r2SCAN, with independent particles gives LaRu2B2 (Fddd) (gap: HSE06, wavelength: 365, period: 100, width: 30, height: 150) a 365 nm refractive index (RI) of the film of 2.96 and a thin-film extinction coefficient (k) at λ = 365 nm of 2.68.